1. rhombohedral CsKSi2 (space group R3): r2SCAN meta-GGA total magnetization per formula unit 0.00 μ_B
2. triclinic CuC2N2Se2 (space group P-1): DFT (PBEsol) (remark: another spin order may be lower) total magnetization per formula unit 0.99 μ_B
3. orthorhombic CuVO3 (space group Cmcm): r2SCAN meta-GGA magnetic moment 0.00 μB per formula unit
4. hexagonal Co3Ni (space group P63/mmc): r2SCAN meta-GGA net moment per formula unit 6.00 μB